Calculated properties

formula	theory	remark	result
Ima2 Ba2In2O5(100) on Amm2 BaTiO3(010)	r²SCAN+rVV10	-	W_sep 1.86 J m-2; minimum distance across the interface d_min 1.93 Å; interfacial dipole 0.530 eV
Bi(0001) on ThO2(111) (fluorite structure)	r²SCAN+rVV10	this method failed a lab check: a work of adhesion's change between two substrates	W_sep 0.36 J m-2; adhesion energy W_ad (capped at twice the metal's surface energy) 0.36 J m-2; wetting angle 82 degrees
In(110) (I4/mmm)/Mo5Si3(110) (I4/mcm) interface	r²SCAN+rVV10	-	W_sep 2.40 J m-2; minimum distance across the interface d_min 2.83 Å; contact potential difference -0.38 eV
Fm-3m GeTe(100) on F-43m AlP(110)	r²SCAN+rVV10	-	W_sep 0.71 J m-2; minimum distance across the interface d_min 2.43 Å; interfacial dipole -0.41 eV